Computed values

Task: estimate the r2SCAN+rVV10 result for the CaOHI (21-30) surface [P6_3mc, No. 186].
Answer: surface energy σ 0.4 J/m2

Task: estimate the r2SCAN result for the ZnY6Se5 (0 1 0) surface [C2/m, No. 12] (film thickness 18.2 Å).
Answer: surface energy σ 0.9 J/m2

Q: What does r2SCAN give for the AlPt5Si (1 1 3) surface [P4/mmm, No. 123]?
A: The surface energy σ is 1.9 J/m2.

Q: What does r2SCAN give for the (213) surface of Ag2PdF4 [I4/mmm] (ending in F (out of AgF2) over AgF (out of AgF2) and Pd)?
A: The surface energy σ is 0.3 J/m2.

Q: What does r2SCAN give for the ordered ZrSb0.5P0.5 (10-10) surface [P6_3/mmc, No. 194] (outermost layer Sb (out of Zr2Sb), subsurface 2 Zr (out of Zr2Sb) and 2 P)?
A: The surface energy σ is 1.2 J/m2.

Task: estimate the r2SCAN+rVV10 result for the (001) surface of Nb2NiTe6 [C2/m] (no spin).
Answer: surface energy σ 0.2 J/m2

Task: estimate the r2SCAN result for the Pd5Se2 (1 0 0) surface [C2/c, No. 15].
Answer: surface energy σ 0.6 J/m2

Task: estimate the r2SCAN result for the Ir3ZrRhBi3O14 (02-21) surface [R-3m, No. 166].
Answer: surface energy σ 1.1 J/m2

Task: estimate the r2SCAN+rVV10 result for the (001) surface of Cs2BeO2 [P21/c].
Answer: surface energy σ 0.3 J/m2

Task: estimate the r2SCAN result for the Zr7HfSr8O24 (0 0 1) surface [P-1, No. 2].
Answer: surface energy σ 1.2 J/m2

Q: What does r2SCAN give for the (11-20) surface of Ca3ZnO4 [R-3c]?
A: The surface energy σ is 0.9 J/m2.

Q: What does r2SCAN give for the PdPt2B (1 0 0) surface [Cmcm, No. 63] (film thickness 5.1 Å)?
A: The surface energy σ is 1.7 J/m2.

Q: What does r2SCAN give for the (001) surface of YAgSe2 [P212121] (ending in Se over YAg, Se and Se)?
A: The surface energy σ is 0.5 J/m2.

Task: estimate the r2SCAN+rVV10 result for the Cd2HgCaSe4 (1 1 0) surface [I-42m, No. 121] (remark: perhaps lowered by a distortion).
Answer: surface energy σ 0.4 J/m2

Q: What does PBEsol give for the PbFCl-type HoSF (1 0 0) surface (film thickness 5.6 Å)?
A: The surface energy σ is 0.9 J/m2.

Q: What does r2SCAN give for the cubic Laves phase Zn2Zr (1 1 0) surface?
A: The surface energy σ is 1.7 J/m2.

Q: What does HSE06 give for the (11-20) surface of HgGaSbTe [R3m] (4.4 Å film) (remark: doubtful: it includes the strain energy of another functional's geometry)?
A: The surface energy σ is 0.2 J/m2.

Task: estimate the SG4 result for the UB2C (0 0 1) surface [Pmma, No. 51] (film thickness 8.1 Å) (remark: doubtful: it includes the strain energy of another functional's geometry).
Answer: surface energy σ 3.6 J/m2

Q: What does r2SCAN give for the WSc2B6 (10-12) surface [R-3m, No. 166]?
A: The surface energy σ is 3.1 J/m2.

Q: What does SG4 give for the (11-20) surface of Sc3GeS2 [P-3m1] (7.4 Å film) (remark: doubtful: it includes the strain energy of another functional's geometry)?
A: The surface energy σ is 1.3 J/m2.

Task: estimate the r2SCAN result for the Pd7Fe5 (3 1 1) surface [C2/m, No. 12].
Answer: surface energy σ 1.6 J/m2

Task: estimate the r2SCAN+D4 result for the BiCdLi (0 1 1) surface [Pnma, No. 62].
Answer: surface energy σ 0.4 J/m2

Q: What does r2SCAN give for the Ti10Si3As3 (11-22) surface [P-62m, No. 189]?
A: The surface energy σ is 1.9 J/m2.

Task: estimate the LDA result for the (11-20) surface of SrGeTeO6 [P312] (7.6 Å film) (remark: doubtful: it includes the strain energy of another functional's geometry).
Answer: surface energy σ 1.6 J/m2